Simulation summary

compound	symmetry	theory	result
Be₂ZnSe₃	P3m1	r2SCAN+rVV10	volume of the unit cell 113.0 Å³; number of atoms in the cell 6
HfZn₂O₄	Pc	r²SCAN	volume of the unit cell (56 atoms) 644.6 Å³
Ni₆Mn₂Zr₃	Pmmn	PBE	volume of the unit cell (22 atoms) 310.2 Å³
Ba2La2Cu2ZnSiO10	Cc	r²SCAN	volume of the unit cell 992.2 Å³; number of formula units Z 4